Formula & Method & Remark & ε(0) \\
\hline
amorphous 80.2SiO$_{2}$–10.2P$_{2}$O$_{5}$–9.6Li$_{2}$O (mol%) & DFT (r2SCAN) & a learned potential made the glass & 4.29 \\
amorphous 56.1SnO$_{2}$–26.6Ga$_{2}$O$_{3}$–17.3In$_{2}$O$_{3}$ (mol%) & DFT (r2SCAN) & a learned potential made the glass & 14.065 \\
amorphous 54.4HfO$_{2}$–27.7ZrO$_{2}$–15.4TiO$_{2}$–2.6Al$_{2}$O$_{3}$ (mol%) & DFT (r2SCAN) & a learned potential made the glass & 21.957 \\
amorphous As$_{10}$Ge$_{8}$Se$_{82}$ & DFT (r2SCAN) & a learned potential made the glass & 8.395 \\